First-principles data

[HSE06 hybrid DFT] KCuCo3O8 (C2/m, no. 12): maximum magnitude of the atomic-sphere moment μ(Cu) = 1.07 μB, maximum magnitude of the atomic-sphere moment μ(Co) = 1.03 μB, maximum magnitude of the atomic-sphere moment μ(O) = 0.17 μB
[HSE06 hybrid DFT] RbKFeO3 (P-1, no. 2): maximum magnitude of the atomic-sphere moment μ(Fe) = 3.12 μB, maximum magnitude of the atomic-sphere moment μ(O) = 0.19 μB
[HSE06 hybrid DFT] Mg14NiFeO16 (Pmmm, no. 47): maximum magnitude of the atomic-sphere moment μ(Fe) = 3.42 μB, maximum magnitude of the atomic-sphere moment μ(Ni) = 1.67 μB